Computed values

monoclinic PbSn(PO4)2 in P2_1/c by r²SCAN => 5p-projected electron count per Sn site in the occupied bands 0.9, band center ε_5p − E_VBM of occupied Sn states -5.62 eV, 3p-projected electron count per P site in the occupied bands 1.1, band center ε_3p − E_VBM of occupied P states -4.98 eV, 2p-projected electron count per O site in the occupied bands 5.0, band center ε_2p − E_VBM of occupied O states -2.71 eV
C4H8Li2N8O10 in P-1 by r2SCAN+rVV10 => 2p-projected electron count per C site in the occupied bands 2.1, band center ε_2p − E_VBM of occupied C states -5.69 eV, 2p-projected electron count per O site in the occupied bands 4.5, band center ε_2p − E_VBM of occupied O states -3.75 eV, 2p-projected electron count per N site in the occupied bands 2.8, band center ε_2p − E_VBM of occupied N states -4.25 eV
C13H12Br2N2OZn in P-1 by r2SCAN+rVV10 => 2p-projected electron count per C site in the occupied bands 2.8, band center ε_2p − E_VBM of occupied C states -4.70 eV, 2p-projected electron count per O site in the occupied bands 4.6, band center ε_2p − E_VBM of occupied O states -3.45 eV, 4p-projected electron count per Br site in the occupied bands 5.7, band center ε_4p − E_VBM of occupied Br states -0.90 eV
monoclinic La2MnCrO6 in P2_1/c by r2SCAN+U => 5d-projected electron count per La site in the occupied bands 1.1, band center ε_5d − E_VBM of occupied La states -4.07 eV, 4f-projected electron count per La site in the occupied bands 0.2, band center ε_4f − E_VBM of occupied La states -3.09 eV, 3d-projected electron count per Mn site in the occupied bands 4.9, band center ε_3d − E_VBM of occupied Mn states -4.28 eV
monoclinic Ti4V2O9 in Cc by r2SCAN+U => 3d-projected electron count per Ti site in the occupied bands 2.0, band center ε_3d − E_VBM of occupied Ti states -4.56 eV, 3d-projected electron count per V site in the occupied bands 3.4, band center ε_3d − E_VBM of occupied V states -1.58 eV, 2p-projected electron count per O site in the occupied bands 5.0, band center ε_2p − E_VBM of occupied O states -5.32 eV
orthorhombic Ca2Pd2Cd in Immm by r²SCAN => 4d-projected electron count per Pd site in the occupied bands 9.7, occupied Pd 4d band center relative to the Fermi level -2.93 eV, 4d-projected electron count per Cd site in the occupied bands 10, occupied Cd 4d band center relative to the Fermi level -9.09 eV
monoclinic Cs2TlNbS4 in C2/m by r2SCAN+rVV10 => 3p-projected electron count per S site in the occupied bands 4.7, band center ε_3p − E_VBM of occupied S states -1.54 eV
C7H5Cl5OTi in P-1 by r2SCAN+rVV10 => 2p-projected electron count per O site in the occupied bands 4.6, band center ε_2p − E_VBM of occupied O states -4.57 eV, 3p-projected electron count per Cl site in the occupied bands 5.3, band center ε_3p − E_VBM of occupied Cl states -1.99 eV
Ca2CuGa3 in Cm by r²SCAN => 3d-projected electron count per Cu site in the occupied bands 9.8, occupied Cu 3d band center relative to the Fermi level -3.06 eV, 4s-projected electron count per Ga site in the occupied bands 1.3, occupied Ga 4s band center relative to the Fermi level -6.35 eV, 4p-projected electron count per Ga site in the occupied bands 2.7, occupied Ga 4p band center relative to the Fermi level -2.46 eV
tetragonal K3Ag2Cl6 in I4/mmm by r2SCAN+rVV10 => 3p-projected electron count per K site in the occupied bands 6.0, occupied K 3p band center relative to the Fermi level -12.39 eV, 4d-projected electron count per Ag site in the occupied bands 9.7, occupied Ag 4d band center relative to the Fermi level -3.03 eV, 3p-projected electron count per Cl site in the occupied bands 5.7, occupied Cl 3p band center relative to the Fermi level -2.29 eV
trigonal BaZnOS in P3m1 by r²SCAN => 3p-projected electron count per S site in the occupied bands 5.3, band center ε_3p − E_VBM of occupied S states -1.78 eV
trigonal TlScGeCl6 in P312 by r2SCAN+rVV10 => 4p-projected electron count per Ge site in the occupied bands 1.5, 3p-projected electron count per Cl site in the occupied bands 5.4, band center ε_3p − E_VBM of occupied Cl states -2.57 eV
LaScAg2 in P4/mmm by r²SCAN => 5d-projected electron count per La site in the occupied bands 2.4, occupied La 5d band center relative to the Fermi level -1.49 eV, 4f-projected electron count per La site in the occupied bands 0.1, occupied La 4f band center relative to the Fermi level -1.25 eV, 3d-projected electron count per Sc site in the occupied bands 1.8, occupied Sc 3d band center relative to the Fermi level -1.77 eV
monoclinic La2IrAgZn in P2_1/m by r²SCAN => 4d-projected electron count per Ag site in the occupied bands 9.8, occupied Ag 4d band center relative to the Fermi level -5.16 eV, 3d-projected electron count per Zn site in the occupied bands 10, occupied Zn 3d band center relative to the Fermi level -7.36 eV
triclinic C17H12Cl4N2O4 in P-1 by r2SCAN+rVV10 => 2p-projected electron count per N site in the occupied bands 3.4, band center ε_2p − E_VBM of occupied N states -6.89 eV, 3p-projected electron count per Cl site in the occupied bands 5.1, band center ε_3p − E_VBM of occupied Cl states -3.11 eV
Sc2CoNiAl in Imm2 by r²SCAN => 3p-projected electron count per Al site in the occupied bands 2.6, occupied Al 3p band center relative to the Fermi level -2.85 eV
monoclinic MgGa2Al2 in C2/c by r²SCAN => 4s-projected electron count per Ga site in the occupied bands 1.3, occupied Ga 4s band center relative to the Fermi level -5.76 eV, 4p-projected electron count per Ga site in the occupied bands 2.3, occupied Ga 4p band center relative to the Fermi level -3.79 eV, 3p-projected electron count per Al site in the occupied bands 2.1, occupied Al 3p band center relative to the Fermi level -4.37 eV
WMo2Br12 in P-31m by r2SCAN+U+rVV10 => 5d-projected electron count per W site in the occupied bands 4.3, 4d-projected electron count per Mo site in the occupied bands 4.6, band center ε_4d − E_VBM of occupied Mo states -2.54 eV, 4p-projected electron count per Br site in the occupied bands 5.3, band center ε_4p − E_VBM of occupied Br states -1.93 eV
orthorhombic YbPdGa2 in Cmcm by r²SCAN => 4s-projected electron count per Ga site in the occupied bands 1.0, occupied Ga 4s band center relative to the Fermi level -6.62 eV, 4p-projected electron count per Ga site in the occupied bands 2.1, occupied Ga 4p band center relative to the Fermi level -2.89 eV
orthorhombic PtSiSb in Pbca by r²SCAN => 5d-projected electron count per Pt site in the occupied bands 8.9, band center ε_5d − E_VBM of occupied Pt states -4.48 eV, 3p-projected electron count per Si site in the occupied bands 2.7, band center ε_3p − E_VBM of occupied Si states -3.88 eV, 5s-projected electron count per Sb site in the occupied bands 1.7, band center ε_5s − E_VBM of occupied Sb states -9.44 eV
rhombohedral Ca2Ni17 in R-3m by r²SCAN => 3d-projected electron count per Ni site in the occupied bands 8.8, occupied Ni 3d band center relative to the Fermi level -2.14 eV
monoclinic SrCuAlSe3 in P2_1/m by r²SCAN => 3d-projected electron count per Cu site in the occupied bands 9.8, band center ε_3d − E_VBM of occupied Cu states -2.35 eV, 3p-projected electron count per Al site in the occupied bands 1.7, 4p-projected electron count per Se site in the occupied bands 4.9, band center ε_4p − E_VBM of occupied Se states -3.43 eV
Ba3CoMn2O9 in C2/m by r2SCAN+U => 2p-projected electron count per O site in the occupied bands 5.1, band center ε_2p − E_VBM of occupied O states -2.32 eV
tetragonal Sc5Al2Sb in I4/mcm by r²SCAN => 3d-projected electron count per Sc site in the occupied bands 1.9, occupied Sc 3d band center relative to the Fermi level -1.49 eV, 3p-projected electron count per Al site in the occupied bands 2.7, occupied Al 3p band center relative to the Fermi level -1.99 eV, 5s-projected electron count per Sb site in the occupied bands 1.6, occupied Sb 5s band center relative to the Fermi level -10.26 eV
rhombohedral CoGa4 in R-3m by r²SCAN => 3d-projected electron count per Co site in the occupied bands 8.0, occupied Co 3d band center relative to the Fermi level -1.66 eV, 4s-projected electron count per Ga site in the occupied bands 1.1, occupied Ga 4s band center relative to the Fermi level -6.22 eV, 4p-projected electron count per Ga site in the occupied bands 2.0, occupied Ga 4p band center relative to the Fermi level -3.57 eV
rhombohedral FrAmPo2 in R-3m by r2SCAN+rVV10 => 6d-projected electron count per Am site in the occupied bands 1.8, occupied Am 6d band center relative to the Fermi level -2.95 eV, 5f-projected electron count per Am site in the occupied bands 6.6, occupied Am 5f band center relative to the Fermi level -0.64 eV, 6p-projected electron count per Po site in the occupied bands 4.6, occupied Po 6p band center relative to the Fermi level -1.56 eV
tetragonal CaYAg2 in P4/mmm by r²SCAN => 4d-projected electron count per Y site in the occupied bands 2.3, occupied Y 4d band center relative to the Fermi level -1.85 eV, 4d-projected electron count per Ag site in the occupied bands 9.8, occupied Ag 4d band center relative to the Fermi level -5.12 eV
Rb4IO6 in R-3c by r²SCAN => 4p-projected electron count per Rb site in the occupied bands 6.0, occupied Rb 4p band center relative to the Fermi level -9.61 eV, 5p-projected electron count per I site in the occupied bands 1.4, occupied I 5p band center relative to the Fermi level -5.49 eV, 2p-projected electron count per O site in the occupied bands 5.0, occupied O 2p band center relative to the Fermi level -1.89 eV
tetragonal Sc12GaAl3 in P4/mmm by r²SCAN => 3p-projected electron count per Al site in the occupied bands 2.8, occupied Al 3p band center relative to the Fermi level -1.84 eV
La12ZnSn3 in P4/mmm by r²SCAN => 5s-projected electron count per Sn site in the occupied bands 1.3, occupied Sn 5s band center relative to the Fermi level -7.10 eV, 5p-projected electron count per Sn site in the occupied bands 2.8, occupied Sn 5p band center relative to the Fermi level -1.87 eV
tetragonal Ca2Ir4ZnAs3 in P-4m2 by r²SCAN => 5d-projected electron count per Ir site in the occupied bands 8.2, occupied Ir 5d band center relative to the Fermi level -3.05 eV, 3d-projected electron count per Zn site in the occupied bands 10, occupied Zn 3d band center relative to the Fermi level -7.52 eV, 4s-projected electron count per As site in the occupied bands 1.6, occupied As 4s band center relative to the Fermi level -12.49 eV
monoclinic Ti2O3 in C2/m by r2SCAN+U => 3d-projected electron count per Ti site in the occupied bands 2.1, band center ε_3d − E_VBM of occupied Ti states -3.34 eV, 2p-projected electron count per O site in the occupied bands 5.0, band center ε_2p − E_VBM of occupied O states -5.01 eV